Simulation summary

Formula  Space group  Method  Mean field temperature without 4f moments [K]  Curie Weiss temperature without 4f moments [K]  Magnon bandwidth [meV]  Fastest magnon speed [km/s]  Slowest magnon speed [km/s]
triclinic Dy2Cu(SO4)2(TeO3)2  P-1  r²SCAN+U  6.8  -6.8  3.5  2.7  0.10